First-principles data

derived from diffusion Monte Carlo on cohesion (with LDA's fixed nodes) and from the RPA on formation and cohesion (on r2SCAN's orbitals) predicts that Na4P2S6 (C2/m) has a RPA underestimation of the cohesive energy of 0.12 eV per atom.